Computed values

Q: What does harmonic phonons (r2SCAN+U, with PBEsol+U's Born charges) give for V3MoO6 (R3)?
A: The r2SCAN+U ZPE is 68.5 meV/atom, the r2SCAN+U vibrational entropy S_vib at 298 K is 167 J/(mol K) and the phonon heat capacity at 298 K in the harmonic approximation (r2SCAN+U) is 190 J/(mol K).

Task: estimate the r²SCAN result for Y2Ru3Ir (R-3m).
Answer: energy above hull (E_hull) 22 meV/atom, E_coh 6.17 eV/atom, D(E_F) 0.77 per eV per atom, band value of the electronic specific heat coefficient 10.92 mJ/(mol K²), D_calc 10.53 g/cm^3 and energy of formation including the spin-orbit interaction -0.460 eV/atom